Measured properties

| composition | volume of the conventional unit cell, measured |
|---|---|
| NaAl11O17 (β-Al2O3, P63/mmc, 58 atoms per cell) | 611.1 Å³, or 10.54 Å³ per atom |
| AlCr2C (H phase, P63/mmc, Z = 2) | 90.81 Å³, or 11.35 Å³ per atom |